SiO₂ covered by PbTa / r²SCAN (remark: a learned potential made the glass) / effective work function 4.092 eV / work function of the parted electrode 4.117 eV / unrelaxed work of separation 0.035 J/m²
HfO₂ covered by Zn₃Ta / r²SCAN (remark: a learned potential made the glass; this method failed a lab check: effective work function on HfO₂) / effective work function 3.788 eV
Al₂O₃ covered by Cu₃Os / r²SCAN (remark: a learned potential made the glass; this method failed a lab check: effective work function on HfO₂) / effective work function 4.101 eV
largely disordered RuSc on amorphous Al2O3 with 4.5 O/nm² between them / r²SCAN (remark: a learned potential made the glass; this method failed its lab check) / effective work function 3.400 eV